DFT results

RbNdS2 (R-3m) by r2SCAN+rVV10 → density of states effective mass for electrons 1.4 m0, effective density of states for electrons at T = 300 K 4e+19 cm⁻³, CB1–CB2 separation 2.50 eV, mh* 0.93 m0, valence-band density-of-states effective mass 1.8 m0, valence band effective density of states Nv at 300 K 6.2e+19 cm⁻³
SrLaAuO₃ (Cmcm, No. 63), negative charge carriers (e⁻) by HSE06 + spin-orbit coupling → S at carrier concentration 1e+18 cm⁻³ and T = 900 K -678 uV/K, S at carrier concentration 1e+19 cm⁻³ and T = 900 K -479 uV/K, S at carrier concentration 1e+20 cm⁻³ and T = 900 K -281 uV/K, S at carrier concentration 1e+21 cm⁻³ and T = 900 K -89 uV/K